r²SCAN+U+rVV10 gives CsCaFe2Cl8 (C2/m, no. 12) an energy above hull (E_hull) of 94 meV atom⁻¹, an electronic density of states at the Fermi level N(EF) of 0.74 per eV per atom, a bare electronic specific heat coefficient γ of 21.0 mJ/(mol K²) and a density ρ of 2.62 g/cc.

r²SCAN predicts that BaCu5In2 (Immm, no. 71) has an energy above hull (E_hull) of 237 meV atom⁻¹, a cohesive energy per atom of 3.30 eV/atom, an electronic density of states at the Fermi level N(EF) of 0.43 per eV per atom, a bare electronic specific heat coefficient γ of 8.00 mJ/(mol K²) and a density ρ of 7.33 g/cc.

r²SCAN predicts that Nb5Cu4Si4 (I4/m, no. 87) has an energy above hull (E_hull) of 0.0 meV atom⁻¹, a cohesive energy per atom of 5.65 eV/atom, an electronic density of states at the Fermi level N(EF) of 0.28 per eV per atom, a bare electronic specific heat coefficient γ of 8.5 mJ/(mol K²) and a density ρ of 7.42 g/cc.

r²SCAN predicts that La5MgAg4 (P4/mmm, no. 123) has an energy above hull (E_hull) of 15 meV atom⁻¹, a cohesive energy per atom of 3.51 eV/atom, an electronic density of states at the Fermi level N(EF) of 0.83 per eV per atom, a bare electronic specific heat coefficient γ of 19.6 mJ/(mol K²) and a density ρ of 6.71 g/cc.

r²SCAN+U gives BaSrCeFeO6 (F-43m, no. 216) an energy above hull (E_hull) of 85 meV atom⁻¹, an electronic density of states at the Fermi level N(EF) of 0.22 per eV per atom, a bare electronic specific heat coefficient γ of 5.1 mJ/(mol K²) and a density ρ of 6.02 g/cc.

r²SCAN gives MgRuCuGa (F-43m, no. 216) an energy above hull (E_hull) of 102 meV atom⁻¹, a cohesive energy per atom of 3.84 eV/atom, an electronic density of states at the Fermi level N(EF) of 0.41 per eV per atom, a bare electronic specific heat coefficient γ of 3.84 mJ/(mol K²) and a density ρ of 7.80 g/cc.

r²SCAN predicts that RhCu2Sn4 (R-3m, no. 166) has an energy above hull (E_hull) of 79 meV atom⁻¹, a cohesive energy per atom of 3.85 eV/atom, an electronic density of states at the Fermi level N(EF) of 0.37 per eV per atom, a bare electronic specific heat coefficient γ of 6.02 mJ/(mol K²), a density ρ of 8.34 g/cc and a ΔEf with SOC of -0.093 eV/atom.

r²SCAN gives Ti6WCo5 (Cmmm, no. 65) an energy above hull (E_hull) of 34 meV atom⁻¹, a cohesive energy per atom of 5.29 eV/atom, an electronic density of states at the Fermi level N(EF) of 0.48 per eV per atom, a bare electronic specific heat coefficient γ of 13.4 mJ/(mol K²), a density ρ of 7.70 g/cc and a ΔEf with SOC of -0.311 eV/atom.

r²SCAN gives La2ScPd4Sn3 (P-4m2, no. 115) an energy above hull (E_hull) of 55 meV atom⁻¹, a cohesive energy per atom of 4.70 eV/atom, an electronic density of states at the Fermi level N(EF) of 0.72 per eV per atom, a bare electronic specific heat coefficient γ of 17.0 mJ/(mol K²), a density ρ of 8.05 g/cc and a ΔEf with SOC of -0.889 eV/atom.

r²SCAN+rVV10 predicts that La8SiBi3Te4 (R-3m, no. 166) has an energy above hull (E_hull) of 14 meV atom⁻¹, a cohesive energy per atom of 5.06 eV/atom, an electronic density of states at the Fermi level N(EF) of 0.44 per eV per atom, a bare electronic specific heat coefficient γ of 16.8 mJ/(mol K²), a density ρ of 6.86 g/cc and a ΔEf with SOC of -1.537 eV/atom.

r²SCAN predicts that Ac2CuRuO6 (I4/m) has an energy above hull (E_hull) of 0.0 meV atom⁻¹, a cohesive energy per atom of 5.82 eV/atom, an electronic density of states at the Fermi level N(EF) of 0.18 per eV per atom, a bare electronic specific heat coefficient γ of 4.2 mJ/(mol K²), a density ρ of 9.18 g/cc and a ΔEf with SOC of -2.386 eV/atom.

r²SCAN+rVV10 predicts that K2Sc2Bi2S (I4/mmm, no. 139) has an energy above hull (E_hull) of 0.0 meV atom⁻¹, a cohesive energy per atom of 3.79 eV/atom, an electronic density of states at the Fermi level N(EF) of 0.18 per eV per atom, a bare electronic specific heat coefficient γ of 2.87 mJ/(mol K²), a density ρ of 4.74 g/cc and a ΔEf with SOC of -1.147 eV/atom.

r²SCAN gives LaHf2Ir2 (I4/mmm, no. 139) an energy above hull (E_hull) of 0.0 meV atom⁻¹, a cohesive energy per atom of 7.08 eV/atom, an electronic density of states at the Fermi level N(EF) of 0.84 per eV per atom, a bare electronic specific heat coefficient γ of 9.90 mJ/(mol K²), a density ρ of 13.04 g/cc and a ΔEf with SOC of -0.910 eV/atom.

r²SCAN+rVV10 predicts that NbSiTe (P4/nmm, no. 129) has an energy above hull (E_hull) of 28 meV atom⁻¹, a cohesive energy per atom of 5.26 eV/atom, an electronic density of states at the Fermi level N(EF) of 0.43 per eV per atom, a bare electronic specific heat coefficient γ of 3.03 mJ/(mol K²), a density ρ of 6.55 g/cc and a ΔEf with SOC of -0.560 eV/atom.

r²SCAN gives CaLaIn4 (F-43m) an energy above hull (E_hull) of 105 meV atom⁻¹, a cohesive energy per atom of 3.13 eV/atom, an electronic density of states at the Fermi level N(EF) of 0.70 per eV per atom, a bare electronic specific heat coefficient γ of 9.90 mJ/(mol K²) and a density ρ of 6.52 g/cc.

r²SCAN gives CoPt3Cu2 (Cmmm, no. 65) an energy above hull (E_hull) of 15 meV atom⁻¹, a cohesive energy per atom of 5.09 eV/atom, an electronic density of states at the Fermi level N(EF) of 0.45 per eV per atom, a bare electronic specific heat coefficient γ of 6.30 mJ/(mol K²), a density ρ of 15.82 g/cc and a ΔEf with SOC of -0.142 eV/atom.